Simulation summary

According to r2SCAN+U, Ba3 Fe1 O4 (space group #176) has a unit-cell volume (16 atoms) of 313.8 Å³.
According to r2SCAN, Cd4Mn8Se3S9 (space group P-4m2) has a unit-cell volume of 561.6 Å³ and a number of formula units Z of 1.